First-principles data

ordered In$_{0.5}$Ga$_{0.5}$P$_{0.5}$As$_{0.5}$ in R3m, #160 by PET-OMat-S (machine-learned potential) -> unit-cell volume (hexagonal axes, 12 atoms) 302.3 Å³
Cu3In4Sn in P4mm by PET-OMat-S (machine-learned potential) -> unit-cell volume 162.1 Å³, number of formula units Z 1